With r2SCAN, we obtain for ScZrPd2Zn2 in P-3m1 a free-carrier plasma energy without interband screening of 4.34 eV, a lowest of the three principal unscreened plasma energies of 4.20 eV, a lowest plasmon energy of 12.25 eV, a Q_LSP (−ε′/ε″) at 633 nm of 0.22, an opaque-surface solar absorptance α_sol of 37 % and a VLT (10 nm film) of 26 %.
Calculations on BiScS₂ in P3m1 with r2SCAN+rVV10 yield a free-carrier plasma energy without interband screening of 4.28 eV, a lowest of the three principal unscreened plasma energies of 0.35 eV, a lowest plasmon energy of 7.46 eV, an interband absorption edge of 1.21 eV, an opaque-surface solar absorptance α_sol of 56 % and a VLT (10 nm film) of 44 %.
With r2SCAN+rVV10, we obtain for BaRhBiSb in Cmcm a free-carrier plasma energy without interband screening of 3.10 eV, a lowest of the three principal unscreened plasma energies of 2.07 eV, a lowest plasmon energy of 11.61 eV, a Q_LSP (−ε′/ε″) at 633 nm of 0.08, an opaque-surface solar absorptance α_sol of 48 % and a VLT (10 nm film) of 36 %.
With r2SCAN, we obtain for Ca12Zn6Ga in Im-3 a free-carrier plasma energy without interband screening of 2.25 eV, a lowest plasmon energy of 10.42 eV, a Q_LSP (−ε′/ε″) at 633 nm of 1.1, an opaque-surface solar absorptance α_sol of 33 %, a VLT (10 nm film) of 42 % and an average interband contribution to Im(ε) in the 800–2500 nm range of 39.
Calculations on Zr2Se3 in C2/m with r2SCAN yield a free-carrier plasma energy without interband screening of 3.72 eV, a lowest of the three principal unscreened plasma energies of 2.97 eV, a lowest plasmon energy of 19.43 eV, an opaque-surface solar absorptance α_sol of 56 %, a VLT (10 nm film) of 63 % and a width of the photon-energy range with hyperbolic dispersion of 0.00 eV.
Calculations on Hf6ZnAl2 in P-62m with r2SCAN yield a free-carrier plasma energy without interband screening of 3.99 eV, a lowest of the three principal unscreened plasma energies of 1.72 eV, a lowest plasmon energy of 15.99 eV, a Q_LSP (−ε′/ε″) at 633 nm of 0.00, an opaque-surface solar absorptance α_sol of 43 % and a VLT (10 nm film) of 21 %.
Calculations on MgPt₂Ag in I4/mmm with r2SCAN yield a free-carrier plasma energy without interband screening of 6.77 eV, a lowest of the three principal unscreened plasma energies of 5.91 eV, a Q_LSP (−ε′/ε″) at 633 nm of 0.56, an opaque-surface solar absorptance α_sol of 33 %, a VLT (10 nm film) of 31 % and a width of the photon-energy range with hyperbolic dispersion of 0.00 eV.
Calculations on Pt₂MnGa in P4/mmm with r2SCAN yield a free-carrier plasma energy without interband screening of 4.92 eV, a lowest of the three principal unscreened plasma energies of 3.45 eV, a lowest plasmon energy of 13.61 eV, an opaque-surface solar absorptance α_sol of 42 %, a VLT (10 nm film) of 28 % and a width of the photon-energy range with hyperbolic dispersion of 0.00 eV.